Simulation summary

r2SCAN+U run on tetragonal plutonium(III) oxybromide in P4/nmm finished: E_hull = 0.0 meV atom⁻¹, calculated density = 8.56 g/cc [observed: density = 9.08 g/cm³ (tetragonal)]
r2SCAN+rVV10 run on trigonal Cs3KZn2Br8 in P-3m1 finished: E_hull = 44 meV atom⁻¹, E_coh per atom = 2.94 eV per atom, calculated density = 3.81 g/cc
r2SCAN+rVV10 run on monoclinic Ca3Th2HfAs6 in C2/m finished: E_hull = 28 meV atom⁻¹, E_coh per atom = 5.19 eV per atom, calculated density = 6.53 g/cc, formation energy E_f calculated with spin–orbit coupling (SOC) = -1.492 eV per atom
r2SCAN+rVV10 run on rhombohedral CsRbIn2I6 in R3 finished: E_hull = 33 meV atom⁻¹, E_coh per atom = 2.61 eV per atom, calculated density = 4.54 g/cc, formation energy E_f calculated with spin–orbit coupling (SOC) = -1.037 eV per atom